Task: estimate the r²SCAN result for BaRuP [P4/nmm].
Answer: plasma frequency along the a axis 2.7 eV and plasma energy along the c axis 1.7 eV

Task: estimate the r²SCAN result for orthorhombic NbPdSi [Pnma].
Answer: plasma frequency along the a axis 2.8 eV, ωp (E ∥ b) 2.7 eV and plasma energy along the c axis 2.9 eV

Task: estimate the r²SCAN result for MoRhP [Pnma].
Answer: Drude plasma energy 2.4 eV, root-mean-square Fermi velocity 0.30 ×10⁶ m/s, logarithmic average phonon frequency ω_log 21 meV, α²F(ω)/ω-weighted RMS phonon energy 25 meV, electron-phonon coupling constant λ times mean square phonon energy 200 meV² and λ-weighted median phonon energy 21 meV

Task: estimate the PBEsol+SOC result for orthorhombic Sc3Sb2Te [Immm].
Answer: Drude plasma energy 3.8 eV, root-mean-square Fermi velocity 0.60 ×10⁶ m/s, N(EF) for both spins 0.37 per eV per atom, electron-phonon interaction constant λel-ph 0.21, transport e-ph coupling strength (λtr) 0.26 and median phonon energy weighted by α_tr²F(ω)/ω 22 meV